First-principles data

LiRhSn<sub>4</sub> (I4/mcm) / r2SCAN / density of states at the Fermi level: 0.20 per eV per atom
AgCu<sub>3</sub>In<sub>4</sub>Te<sub>8</sub> (P1) / r2SCAN / hole polaron binding energy (Fröhlich model): 5 meV / Fröhlich binding energy for electrons: 2 meV
InSb-I / HISS / theoretical max. energy gap near E<sub>F</sub>: 0.614 eV / theoretical occupied-unoccupied gap: 0.614 eV; vs experimental value: band gap 0.17 eV (sphalerite, 300 K, direct)
W<sub>2</sub>C (010) (Pbcn) on top of AlN (10-10) (P6<sub>3</sub>mc) / r2SCAN+rVV10 / shortest distance across the interface: 1.94 Å / interface dipole (ID): 1.14 eV
C14H32N2O8P2 (P-1) / r2SCAN+rVV10 / stiffness coefficient c<sub>24</sub>: 0.0 GPa / stiffness coefficient c<sub>25</sub>: 0.7 GPa / stiffness coefficient c<sub>26</sub>: 3.4 GPa / stiffness coefficient c<sub>34</sub>: 1.3 GPa / stiffness coefficient c<sub>35</sub>: 1.5 GPa / stiffness coefficient c<sub>36</sub>: -0.4 GPa
Ti4TaAl5 (P4/mmm) / r2SCAN / enthalpy of formation: -0.41 eV atom⁻¹
Na<sub>4</sub>SrTe<sub>2</sub>F<sub>2</sub> (P4/mmm) / optB88-vdW / theoretical energy band gap: 0.38 eV
Nb<sub>3</sub>VSi<sub>2</sub>C<sub>2</sub> (P3m1), using the Nb<sub>3</sub>VGa<sub>2</sub>C<sub>2</sub> cell parameters / optB88-vdW / N(E) within ~0.2 eV of E<sub>F</sub>: 0.585 states/eV per atom
KNa<sub>2</sub>P (Pmmn) / HSE06 / theoretical smallest direct gap: 0.93 eV / theoretical electronic band gap E<sub>g</sub> with SOC included: 0.93 eV
Ag<sub>3</sub>Cr(PO<sub>4</sub>)<sub>2</sub> (C2/m) / HSE06 / ion-clamped dielectric constant: 3.71 / refractive index n: 1.93 / birefringence: 0.041 / electronic zero-frequency reflectivity R(0): 0.100 / electronic contribution to the polarizability: 18.8 Å³ per formula unit
La<sub>2</sub>Ni<sub>4</sub>AgSb<sub>3</sub> (P-4m2) / r2SCAN / Drude plasma energy ħΩ_p: 3.19 eV / root-mean-square Fermi velocity: 4.24 ×10⁵ m/s / interconnect figure of merit ρλ: 22.1 ×10⁻¹⁶ Ω m² / lowest plasma frequency ω<sub>p</sub>: 1.79 eV / largest principal value of ω<sub>p</sub>: 3.70 eV / product of bulk resistivity and mean free path (ρ<sub>0λ</sub>) along the optimal axis: 16.7 ×10⁻¹⁶ Ω m²
BaSb<sub>2</sub>Se<sub>4</sub> (P2<sub>1</sub>/c), H interstitial (H<sub>i</sub>) / DD-RSH-CAM / transition level ε(1+/1-) measured from the VBM: 1.12 eV / transition level ε(1+/1-) measured down from the CBM: 0.61 eV
CsTlK2I4 (P2/m) / LDA / theoretical E<sub>g</sub> (direct): 3.226 eV
NaMnSi<sub>2</sub>O<sub>6</sub> (C2/c) / r2SCAN+U / stiffness coefficient c<sub>11</sub>: 253 GPa / stiffness coefficient c<sub>12</sub>: 94.7 GPa / stiffness coefficient c<sub>13</sub>: 51.7 GPa / stiffness coefficient c<sub>22</sub>: 220 GPa / stiffness coefficient c<sub>23</sub>: 68.3 GPa / stiffness coefficient c<sub>33</sub>: 265 GPa
Ta3Ru4Cu (Im-3m) / r2SCAN / magnetic moment per atom: 0.00 Bohr magnetons per atom
Sc<sub>4</sub>NiPt<sub>5</sub> (C2/m) / r2SCAN / volume per atom: 17.3 A^3/atom
Ag2HgGeS4 (I-42m), holes / r2SCAN+SOC (remark: The undoped crystal's own electrons and holes change the coefficient by 10 μV/K or more up to 10¹⁸ per cm³ at 600 K and up to 10¹⁹ at 900 K, and the second set's often at heavier doping and lower temperature too. Those values, of which some even have their sign reversed, hang on the gap, and on giving electrons and holes the same relaxation time. r2SCAN usually makes a gap too narrow. HSE06 gives these bands a gap of 1.22 eV) / Seebeck coefficient α for a doping density of 1e+18/cm³ at 900 K: -179 μV K⁻¹ / Seebeck coefficient α for a doping density of 1e+19/cm³ at 900 K: 307 μV K⁻¹ / Seebeck coefficient α for a doping density of 1e+20/cm³ at 900 K: 378 μV K⁻¹ / Seebeck coefficient α for a doping density of 1e+21/cm³ at 900 K: 192 μV K⁻¹
Zr5Sb4 (P63/mcm) / r2SCAN (remark: without LO-TO splitting) / top zone-centre optical mode: 252 cm-1
TaCuAg2Te4 (P-42m, no. 111), calculated at 600 K / r2SCAN+rVV10 / force from third-order IFCs as % of that from second-order IFCs at classical thermal displacements: 29 / percentage contribution of four-phonon processes to the scattering of heat-carrying phonons: 27 / percent of lattice heat conduction due to interband phonon tunneling: 5
Ce<sub>4</sub>Mn<sub>4</sub>SiGe<sub>3</sub> (I4mm), at 10 gigapascals / r2SCAN / wavenumber of the lowest-lying optical phonon at the Brillouin zone centre (negative if imaginary): 71.22 cm-1
Cu2GaAlTe4 (I-4), Mg on Al's site, in the growth that favours it most / r2SCAN+rVV10 with HSE06 band edges / defect formation energy E^f for a mid-gap Fermi level: -0.01 eV
VMoCo<sub>6</sub> (P-6m2) / r2SCAN+SOC / m<sub>L</sub>(V) with spins along the c direction: -0.014 Bohr magnetons / orbital magnetic moment of vanadium with spins along the a axis: -0.012 Bohr magnetons
NaFeCl<sub>4</sub> (P2<sub>1</sub>2<sub>1</sub>2<sub>1</sub>) / r2SCAN+U+rVV10 / average iron spin moment with its induced spin polarisation included: 5 Bohr magnetons
Y3Ni2Sn7 (Cmmm) / r2SCAN / enthalpy of formation: -0.51 eV atom⁻¹
Co<sub>2</sub>AgNi<sub>5</sub> (P2), biaxially strained by +1.5% in the (001) plane / r2SCAN / largest Ag–ligand distance in the first coordination shell: 2.623 Å / lattice strain perpendicular to the (001) planes: -0.934 %
BaSrCu<sub>2</sub>Se<sub>2</sub>F<sub>2</sub> (P4mm), Se vacancy defect (VSe), on the 1a site, fractional coordinates 0, 0, 0.5 / HSE06 / transition level ε(2+/0) measured from the VBM: 0.54 eV / transition level ε(2+/0) measured down from the CBM: 1.99 eV / transition level ε(0/1-) measured from the VBM: 2.38 eV / transition level ε(0/1-) measured down from the CBM: 0.15 eV / transition level ε(1-/2-) measured from the VBM: 2.48 eV / transition level ε(1-/2-) measured down from the CBM: 0.05 eV
Sr<sub>2</sub>LaGaO<sub>5</sub> (Fmmm), antisite Ga on the La sublattice (GaLa) / r2SCAN with HSE06 band edges / no-phonon line energy for hole trapping by the defect in charge state -2: 2.65 eV / relaxation energy for hole capture in charge state -2: 1.30 eV / mean phonon energy ħω for hole capture at q = -2: 45 meV / Huang–Rhys factor (lower bound) for hole capture in the -2 charge state: 28.9 / classical activation barrier to radiationless hole capture at a centre of charge -2: 0.35 eV / peak emission energy E<sub>em</sub> for hole capture at charge -2 (if radiative): 1.35 eV
AlB<sub>2</sub>N<sub>3</sub> (P-4m2) / PBEsol (remark: without LO-TO splitting) / top zone-centre optical mode: 1151 cm-1
Ca<sub>2</sub>V<sub>2</sub>O<sub>7</sub> (P-1), hole-type charge carriers / r2SCAN+SOC (remark: The holes are so heavy that they may hop rather than move in bands, which the calculation assumes) / Seebeck coefficient α for a doping density of 1e+18/cm³ at 300 K: 705 μV K⁻¹ / Seebeck coefficient α for a doping density of 1e+19/cm³ at 300 K: 507 μV K⁻¹ / Seebeck coefficient α for a doping density of 1e+20/cm³ at 300 K: 311 μV K⁻¹ / Seebeck coefficient α for a doping density of 1e+21/cm³ at 300 K: 129 μV K⁻¹
rhombohedral MoS<sub>2</sub> / r2SCAN+rVV10 and r2SCAN (remark: signs depend on the cell's orientation) / piezoelectric tensor component e<sub>15</sub>: 0.03 C m⁻² / piezoelectric tensor component e<sub>22</sub>: -0.53 C m⁻² / piezoelectric tensor component e<sub>31</sub>: 0.01 C m⁻² / piezoelectric tensor component e<sub>33</sub>: 0.09 C m⁻²
TaZn<sub>2</sub>Ga<sub>4</sub> (I4/mmm) / r2SCAN / shortest Ta–Ga bond length: 2.73 Å / shortest Zn–Ga bond length: 2.73 Å
Ag2ZnNiF6 (P-1) / r2SCAN+U / electron band mass: 0.46 m_e